DFT results

1. indium phosphide (InP), hydrogen at an interstitial site complexed with substitutional magnesium on the indium site: DFT-HSE06 (remark: shallow levels aren't counted) charge state stable across the entire band gap 0 e
2. orthorhombic CsYCdSe₃ in Cmcm: r2SCAN+rVV10 average on-site force constant of Cs 26 N/m, average on-site force constant of Y 104 N/m, average on-site force constant of Cd 106 N/m, average on-site force constant of Se 94 N/m
3. rhombohedral potassium niobate, (11-20) plane strained biaxially by -1.5%: r2SCAN+D3(BJ) calculated minimum direct band gap 3.332 eV
4. tetragonal VW in P4/nmm: DFT-r2SCAN mean net atomic charge of V from Bader analysis 0.52 e, mean net atomic charge of W from Bader analysis -0.52 e
5. cubic Y2O3 in Ia-3, Si on Y's site next to interstitial H: DFT-HSE06 metastable transition level ε(2+/+) measured from the VBM 4.62 eV, metastable transition level ε(2+/+) measured down from the CBM 1.04 eV, metastable transition level ε(+/0) measured from the VBM 2.50 eV, metastable donor ionization energy (+/0) 3.16 eV, metastable acceptor ionization energy (0/-) 5.23 eV, metastable transition level ε(0/-) measured down from the CBM 0.43 eV
6. PmCuOS in P4/nmm: DFT-HSE06 (remark: 4f levels left out) calculated E_g (direct) 2.85 eV
7. hexagonal Fe₆Ge₂B in P-62m: r2SCAN+SOC anisotropy field 0.28 T, κ (magnetic hardness) 0.30, upper bound on (BH)_max 287 kJ/m³, magnetization due to electron spin 1.56 T
8. monoclinic Nb₄Co₂In₅ in P2/m: DFT-r2SCAN highest spin moment in any atom-centred sphere 1.20 μ_B
9. monoclinic Ti₂Ni₉Ir in C2/m: DFT-r2SCAN electronic density of states at the Fermi level N(E_F) 0.86 per eV per atom
10. rhombohedral Mn₂AlCr₃S₈ in R-3m: DFT-r2SCAN shear modulus μ 38 GPa, elastic modulus 101 GPa
11. tetragonal NbWIr₂ in P4/mmm: DFT-r2SCAN mean net atomic charge of Nb from Bader analysis 1.35 e, mean net atomic charge of W from Bader analysis 0.74 e, mean net atomic charge of Ir from Bader analysis -1.04 e
12. MnCr2O8 in P-3: r2SCAN+U+rVV10 minimum chromium–oxygen bond distance d_min 1.56 Å, minimum manganese–oxygen bond distance d_min 1.87 Å